DFT results

## Pd4Zn (space group Fdd2, no. 43)
r2SCAN results
mean Bader charge (Pd): -0.14 e
mean Bader charge (Zn): 0.57 e

## Ag2Pd3Te8 (space group C2/m, no. 12)
r2SCAN+rVV10 results
mean Bader charge (Ag): 0.14 e
mean Bader charge (Pd): -0.13 e
mean Bader charge (Te): 0.02 e

## Sr6Co(CN2)2N3 (space group P21212, no. 18)
r2SCAN results
mean Bader charge (Sr): 1.47 e
mean Bader charge (Co): 0.07 e
mean Bader charge (C): 1.57 e
mean Bader charge (N): -1.72 e

## Ti4CrMn5 (space group P4/mmm, no. 123)
r2SCAN results
mean Bader charge (Ti): 1.08 e
mean Bader charge (Cr): 0.17 e
mean Bader charge (Mn): -0.90 e

## RbLiMoCl6 (space group C2, no. 5)
r2SCAN+U+rVV10 results
mean Bader charge (Rb): 0.89 e
mean Bader charge (Li): 0.91 e
mean Bader charge (Mo): 2.03 e
mean Bader charge (Cl): -0.64 e

## AgRh2F12 (space group P-1, no. 2)
r2SCAN+rVV10 results
mean Bader charge (Ag): 1.30 e
mean Bader charge (Rh): 2.28 e
mean Bader charge (F): -0.49 e

## YCo3Ga2 (space group Cmmm)
r2SCAN results
mean Bader charge (Y): 1.70 e
mean Bader charge (Co): -0.43 e
mean Bader charge (Ga): -0.21 e

## CsAgCeCl6 (space group P-31c)
r2SCAN+rVV10 results
mean Bader charge (Cs): 0.90 e
mean Bader charge (Ag): 0.66 e
mean Bader charge (Ce): 2.22 e
mean Bader charge (Cl): -0.63 e

## Pt12Si5 (space group I4/m, no. 87)
r2SCAN results
mean Bader charge (Pt): -0.63 e
mean Bader charge (Si): 1.50 e

## Sc2CoAuGa4 (space group Amm2, no. 38)
r2SCAN results
mean Bader charge (Sc): 1.57 e
mean Bader charge (Co): -0.83 e
mean Bader charge (Au): -1.56 e
mean Bader charge (Ga): -0.19 e

## Li2Sr8B20O36(B2O5)(OH)2 (space group P-1)
r2SCAN results
mean Bader charge (Li): 0.90 e
mean Bader charge (Sr): 1.69 e
mean Bader charge (H): 0.56 e
mean Bader charge (B): 2.43 e
mean Bader charge (O): -1.62 e

## ZrNi4Ge2 (space group P42/mnm, no. 136)
r2SCAN results
mean Bader charge (Zr): 1.66 e
mean Bader charge (Ni): -0.21 e
mean Bader charge (Ge): -0.42 e

## Rb2AuBrF8 (space group Immm, no. 71)
r2SCAN results
mean Bader charge (Rb): 0.93 e
mean Bader charge (Au): 1.54 e
mean Bader charge (Br): 1.52 e
mean Bader charge (F): -0.62 e

## PdTeBr2 (space group P-1, no. 2)
r2SCAN+rVV10 results
mean Bader charge (Pd): 0.08 e
mean Bader charge (Te): 0.64 e
mean Bader charge (Br): -0.36 e

## RuBiAs (space group P21/c, no. 14)
r2SCAN results
mean Bader charge (Ru): -0.22 e
mean Bader charge (Bi): 0.37 e
mean Bader charge (As): -0.15 e

## Mg6ZnIn (space group P-6m2)
r2SCAN results
mean Bader charge (Mg): 1.20 e
mean Bader charge (Zn): -3.35 e
mean Bader charge (In): -3.66 e

## La2Si3 (space group P-1, no. 2)
r2SCAN results
mean Bader charge (La): 1.40 e
mean Bader charge (Si): -0.93 e

## Tl5Ti2Cl12 (space group C2)
r2SCAN+U+rVV10 results
mean Bader charge (Tl): 0.74 e
mean Bader charge (Ti): 2.02 e
mean Bader charge (Cl): -0.64 e

## La2OTe2 (space group Ibam, no. 72)
r2SCAN+rVV10 results
mean Bader charge (La): 1.89 e
mean Bader charge (O): -1.36 e
mean Bader charge (Te): -1.21 e

## CsLaCdO3 (space group P21/m, no. 11)
r2SCAN results
mean Bader charge (Cs): 0.82 e
mean Bader charge (La): 2.08 e
mean Bader charge (Cd): 1.10 e
mean Bader charge (O): -1.33 e

## SrSc2Se4 (space group Pnma)
r2SCAN+rVV10 results
mean Bader charge (Sr): 1.51 e
mean Bader charge (Sc): 1.82 e
mean Bader charge (Se): -1.29 e

## La2NiCu (space group Amm2, no. 38)
r2SCAN results
mean Bader charge (La): 1.14 e
mean Bader charge (Ni): -1.20 e
mean Bader charge (Cu): -1.07 e

## CrNiSb2 (space group P-3m1, no. 164)
r2SCAN results
mean Bader charge (Cr): 0.73 e
mean Bader charge (Ni): -0.28 e
mean Bader charge (Sb): -0.22 e

## C12H20O5 (space group C2)
r2SCAN+rVV10 results
mean Bader charge (C): 0.30 e
mean Bader charge (H): 0.12 e
mean Bader charge (O): -1.19 e

## MgZr3Pd12 (space group P4/mmm, no. 123)
r2SCAN results
mean Bader charge (Mg): 1.60 e
mean Bader charge (Zr): 1.81 e
mean Bader charge (Pd): -0.59 e

## TlMoO2F3 (space group Imma, no. 74)
r2SCAN+rVV10 results
mean Bader charge (Tl): 0.92 e
mean Bader charge (Mo): 2.92 e
mean Bader charge (O): -0.86 e
mean Bader charge (F): -0.71 e

## Ta4BTe8 (space group Pbam)
r2SCAN+rVV10 results
mean Bader charge (Ta): 1.33 e
mean Bader charge (B): -1.85 e
mean Bader charge (Te): -0.44 e

## Sn5Se4S (space group I4/mmm, no. 139)
r2SCAN+rVV10 results
mean Bader charge (Sn): 0.94 e
mean Bader charge (Se): -0.91 e
mean Bader charge (S): -1.05 e

## Na7Al2Sb5 (space group P21/m)
r2SCAN+rVV10 results
mean Bader charge (Na): 0.81 e
mean Bader charge (Al): 1.62 e
mean Bader charge (Sb): -1.78 e

## HfRuZn11 (space group C2/m, no. 12)
r2SCAN results
mean Bader charge (Hf): 1.53 e
mean Bader charge (Ru): -0.88 e
mean Bader charge (Zn): -0.06 e

## Sc7Ir2Se2 (space group Imm2, no. 44)
r2SCAN results
mean Bader charge (Sc): 1.40 e
mean Bader charge (Ir): -3.27 e
mean Bader charge (Se): -1.63 e

## La2PdO2 (space group I4/mmm)
r2SCAN results
mean Bader charge (La): 1.95 e
mean Bader charge (Pd): -1.23 e
mean Bader charge (O): -1.34 e